Computed values

SrSiP2 (I-42d, No. 122) by DFT-r2SCAN => formation enthalpy -0.83 eV/atom